Simulation summary

Au2Pd5Sc (Pbam, #55)
functional: r²SCAN
Fermi-level density of states g(EF) in the presence of SOC: 0.28 per eV per atom

Cu3SrGe4O12 (Im-3, #204)
functional: r2SCAN+U
bulk modulus B: 230 GPa

Hg3Na2S4 (Pbca, #61)
functional: r²SCAN
⟨q_Bader⟩(Na): 0.87 e
⟨q_Bader⟩(Hg): 0.51 e
⟨q_Bader⟩(S): -0.82 e

Ga4Rh2NiLa (R-3m, #166)
functional: r²SCAN
width of the hyperbolic frequency range: 0.00 eV
average interband dielectric loss factor ε″ over the 800–2500 nm band: 36

AgUNbO6 (P-31c)
functional: r²SCAN
E_above_hull: 53 meV/atom
cohesive energy (E_coh): 6.08 eV per atom
ρ_calc: 6.90 g/cm3
E_form (SOC): -2.577 eV per atom

Al12Ga3Ag (P4/mmm, #123)
functional: r²SCAN
nearest-neighbour spacing d(Al–Al): 2.75 Å
nearest-neighbour spacing d(Ga–Ga): 2.75 Å
NN Ag–Ga separation: 2.77 Å

Au7Pd4Zr (P-1, #2)
functional: r²SCAN
4d-projected electron count per Zr site in the occupied bands: 2.8
occupied Zr 4d band centre relative to EF: -3.55 eV
4d-projected electron count per Pd site in the occupied bands: 9.4
occupied Pd 4d band centre relative to EF: -2.53 eV
5d-projected electron count per Au site in the occupied bands: 9.7
occupied Au 5d band centre relative to EF: -4.54 eV

In3Al3Os2Hf4 (P-6m2, #187), superlattice with a 1 + 1 repeat
functional: PET-OMAD-S (machine-learned potential)
G_Hill: 65.78 GPa
VRH Young's modulus: 171.0 GPa
max. Γ phonon freq. (computed cell): 429.5 cm^-1
Poisson's ratio (Voigt–Reuss–Hill average): 0.300
polycrystalline P-wave velocity: 4.449 km s⁻¹
vt (polycrystal): 2.379 km s⁻¹

V2CrCo (P4/mmm)
functional: r²SCAN
d(log moment)/d(log volume): 7.56
bulk modulus of elasticity: 178 GPa

Ta/c-BN(110) interface
functional: r2SCAN with HSE06 band edges
remark: this method failed its lab check
ΦBn: 3.14 eV
ΦBp: 2.65 eV

Tl(10-10)/1L-MoSSe (S side down) contact
functional: r2SCAN+rVV10
unrelaxed work of adhesion: 0.468 J m-2
vertical separation dz at the interface: 2.90 Å
contact work function: 3.65 eV
VL shift on addition of the two-dimensional layer: 0.252 eV

CrNa2Cl2F2 (P-1, #2)
functional: r2SCAN+U
E_above_hull: 14 meV/atom
ρ_calc: 2.69 g/cm3